DFT results

crystal	symmetry	method	remark	result
Ti4Mo	P21/m	EAM (force field)	doubtful: it relaxed to a cell whose proportions differ from the given one's by over 8%	cell volume (10 atoms) 172.9 Å³
ordered Mg0.5Zn0.5KHF2	I4/mmm	PET-MAD-S 1.6 (machine-learned potential)	-	unit-cell volume (20 atoms) 260.6 Å³; volume per atom 13.03 Å³
In2Al3GaAs4Sb2	Cm	HSE06 hybrid DFT	-	unit-cell volume (24 atoms) 641.8 Å³
InGa2P2Sb	Imm2	DFT (PBE)	-	volume of the unit cell 307.7 Å³; number of atoms in the cell 12
Sr2WO4S	C2/c	r2SCAN meta-GGA	-	cell volume 3099 Å³; number of atoms in the cell 160
La2Pt2Hg	Immm	HSE06 hybrid DFT	-	cell volume V (10 atoms) 240.5 Å³; volume per atom 24.05 Å³
B1 SrSe	-	MS2	-	unit cell volume 245.9 Å³; number of atoms in the cell 8
ordered Hg0.2Zn0.8S0.2Te0.8	I-4	HSE06 hybrid DFT	-	unit-cell volume (20 atoms) 559.7 Å³
TlAcI	R-3m	r²SCAN+rVV10	-	cell volume (hexagonal axes) 712.6 Å³; number of atoms in the cell 18
Ca3Au2In	Cmmm	r2SCAN meta-GGA	-	volume of the unit cell 600.5 Å³; number of atoms in the cell 24
ZrBrCl	P4/nmm	DFT (PBE)	-	cell volume V (Z = 2) 138.7 Å³
Pu4BiPb3	Pm-3m	rVV10	not the ground state	conventional cell volume (Z = 1) 271.9 Å³
Cd3Hg2Se2S3	Imm2	Stillinger-Weber (force field)	-	unit cell volume 521.3 Å³; number of formula units Z 2; volume per atom 26.07 Å³
β-FeSi2	-	DFT-LDA	-	unit cell volume (48 atoms) 572.2 Å³
CaCdAl8O14	C2	DFT-LDA	-	unit-cell volume (48 atoms) 577.0 Å³
VAl2B4	R-3m	r2SCAN meta-GGA	-	unit-cell volume (hexagonal axes, Z = 3) 197.0 Å³
CaTi2O4	I4_122	r2SCAN meta-GGA	-	volume of the conventional unit cell 326.2 Å³; number of formula units Z 4; volume per atom 11.65 Å³
Na3Ag2AuC6	C2/m	r²SCAN+rVV10	-	unit-cell volume (Z = 2) 425.9 Å³
TaCo2	Cmmm	DFT (PBEsol)	-	volume of the conventional unit cell (12 atoms) 147.3 Å³; volume per atom 12.27 Å³
CaFeO3	R3	r2SCAN meta-GGA	-	volume of the unit cell (hexagonal axes, Z = 6) 349.5 Å³
Cs8LiZn10AsS16	P1	r2SCAN meta-GGA	-	unit-cell volume (36 atoms) 948.2 Å³
Mn2VGe	Fm-3m	r2SCAN meta-GGA	-	unit cell volume 222.2 Å³; number of formula units Z 4; volume per atom 13.89 Å³
HfW3Si3Ge	Pm	MACE-MPA-0 (machine-learned potential)	-	cell volume V (Z = 1) 121.8 Å³
NaGaZr2O6	P4/mmm	DFT (PBEsol)	-	volume of the conventional unit cell 135.8 Å³; number of atoms in the cell 10
MgScAlSe4	Imma	r2SCAN meta-GGA	-	volume of the conventional unit cell 651.8 Å³; number of formula units Z 4
2H-SnS2	P-3m1	PET-OMat-S+D3(BJ) (machine-learned potential)	-	conventional cell volume 67.84 Å³; number of formula units Z 1
ZnInPS	R3m	PET-OMAD-S (machine-learned potential)	-	volume of the conventional unit cell (hexagonal axes) 271.1 Å³; number of formula units Z 3
Cd(NO3)Br	Pc	HSE06+D3	-	unit cell volume (12 atoms) 205.0 Å³
Nb2GaCo3	P63/mmc	DFT (PBEsol)	-	cell volume 154.6 Å³; number of atoms in the cell 12
ordered Mg0.5Zn0.5S0.75Se0.25	P3m1	DFT (PBEsol)	-	conventional cell volume (8 atoms) 173.3 Å³
HfMnIr2	Fm-3m	r2SCAN meta-GGA	-	unit cell volume (Z = 4) 253.8 Å³; volume per atom 15.86 Å³
inverse spinel MgGa2O4	Imma	DFT (PBE)	-	cell volume (28 atoms) 298.8 Å³